{"formula": "CaCeReH6", "sg": "F-43m", "xc": "r2SCAN", "bulk over shear modulus": 1.73, "longitudinal sound speed [km/s]": 4.57, "transverse sound speed [km/s]": 2.62, "mean sound speed [km/s]": 2.91, "Debye temperature [K]": 388, "minimum lattice thermal conductivity [W/(m K)]": 1.1}
{"formula": "Ga3Al3P2As4", "sg": "P3m1", "xc": "revM06", "calculated band gap [eV]": 3.21}
{"formula": "Sr4RhAg", "sg": "C2/c", "case": "(001) surface, 11.5 Å film", "xc": "PBEsol", "density of states within about 0.2 eV of the Fermi level [states/eV per atom]": 0.714}
{"formula": "PdPtSi", "sg": "P-62m", "xc": "r2SCAN", "states at the Fermi level [per eV per atom]": 0.18}
{"formula": "Cu2CdSiSe2S2", "sg": "C2", "case": "Se vacancy, in the growth that favours it most", "xc": "r2SCAN with HSE06 band edges", "formation energy with Fermi level in mid gap [eV]": 1.87}
{"formula": "Im-3m Ta(110) on P42/mnm TiO2(100)", "xc": "r2SCAN+rVV10 with HSE06 band edges", "remark": "this method failed a lab check: a barrier's change between two metals on one substrate", "electron barrier [eV]": 0.46, "hole barrier [eV]": 2.91}
{"formula": "NaErS2", "sg": "I41/amd", "case": "(100) slab", "xc": "r2SCAN+rVV10", "remark": "4f levels left out", "surface semilocal electron affinity [eV]": 2.86, "surface semilocal ionisation energy [eV]": 5.30}
{"formula": "Y2Mg3P4", "sg": "P2/m", "xc": "r2SCAN+rVV10", "density [g/cm³]": 3.31, "energy above competing phases [meV/atom]": 30, "cohesive energy [eV/atom]": 4.41, "states at Fermi level [per eV per atom]": 0.03}
{"formula": "rhombohedral AlF3(01-12) covered by orthorhombic Ni2Si(001)", "xc": "r2SCAN+rVV10 with HSE06 band edges", "remark": "this method failed a lab check: a barrier's change between two metals on one substrate", "electron barrier [eV]": 2.96, "hole barrier [eV]": 7.79}
{"formula": "YAgSe2", "sg": "P212121", "xc": "r2SCAN", "refractive indices for light polarised (along a)": 2.674, "refractive indices for light polarised (along b)": 2.802, "refractive indices for light polarised (along c)": 2.801}
{"formula": "Ba12Cl5F19", "sg": "P-62m", "xc": "r2SCAN", "mean phonon frequency (Ba) [cm-1]": 105, "mean phonon frequency (Cl) [cm-1]": 134, "mean phonon frequency (F) [cm-1]": 217}
{"formula": "Ti2ZnC", "sg": "P63/mmc", "xc": "r2SCAN", "elastic constant (C11) [GPa]": 293, "elastic constant (C12) [GPa]": 82.4, "elastic constant (C13) [GPa]": 55.5, "elastic constant (C33) [GPa]": 233, "elastic constant (C44) [GPa]": 46.2}
{"formula": "Sc2Zr", "sg": "C2/m", "xc": "r2SCAN", "electrons per atom (filled shells, Sc 3d)": 1.8, "band centre from the Fermi level (filled shells, Sc 3d) [eV]": -0.96, "electrons per atom (filled shells, Zr 4d)": 3.2, "band centre from the Fermi level (filled shells, Zr 4d) [eV]": -1.06}
{"formula": "ZnRuSbO6", "sg": "P42nm", "xc": "r2SCAN and HSE06", "elastic constant (C11) [GPa]": 234, "elastic constant (C12) [GPa]": 182, "elastic constant (C13) [GPa]": 147, "elastic constant (C33) [GPa]": 413, "elastic constant (C44) [GPa]": 89.7, "elastic constant (C66) [GPa]": 177}
{"formula": "Ti2Co3Sn", "sg": "P-3m1", "xc": "r2SCAN", "electrons per atom (filled shells, Ti 3d)": 3.0, "band centre from the Fermi level (filled shells, Ti 3d) [eV]": -2.35, "electrons per atom (filled shells, Co 3d)": 7.9, "band centre from the Fermi level (filled shells, Co 3d) [eV]": -2.41, "electrons per atom (filled shells, Sn 5s)": 1.4, "band centre from the Fermi level (filled shells, Sn 5s) [eV]": -8.99}
{"formula": "orange HgI2", "sg": "P42/nmc", "xc": "HSE06, with r2SCAN's spin-orbit correction", "calculated band gap in the photodiode [eV]": 1.91}
{"formula": "SrCr2Sb2", "sg": "P-3m1", "xc": "HSE06", "calculated band gap [eV]": 0.00}
{"formula": "BaMgCdF6", "sg": "Imma", "xc": "r2SCAN", "volume [Å³ per atom]": 14.2}
{"formula": "PtSc7Br12", "sg": "R-3", "xc": "r2SCAN+rVV10", "mean Bader basin volume (Pt) [Å³]": 34.3, "mean Bader basin volume (Sc) [Å³]": 11.4, "mean Bader basin volume (Br) [Å³]": 34.7}
{"formula": "Bi3TeSe3", "sg": "P21/m", "xc": "r2SCAN+rVV10", "states at the Fermi level [per eV per atom]": 0.36}
{"formula": "CuGeO3", "sg": "R-3", "xc": "r2SCAN", "formation energy [eV per atom]": -1.35}
{"formula": "SrV3(BO3)4", "sg": "P1", "xc": "r2SCAN+U", "bulk over shear modulus": 2.48, "longitudinal sound speed [km/s]": 8.08, "transverse sound speed [km/s]": 4.14, "mean sound speed [km/s]": 4.63, "Debye temperature [K]": 638, "minimum lattice thermal conductivity [W/(m K)]": 1.9}
{"formula": "Tl2O3", "sg": "Ia-3", "xc": "r2SCAN+D3", "lattice constant a [Å]": 10.575, "expt.": "a = 10.591 Å (cubic)"}
{"formula": "CsTlSnSe2", "sg": "C2/m", "xc": "r2SCAN+rVV10", "mean Bader basin volume (Cs) [Å³]": 37.6, "mean Bader basin volume (Tl) [Å³]": 35.9, "mean Bader basin volume (Sn) [Å³]": 31.9, "mean Bader basin volume (Se) [Å³]": 36.8}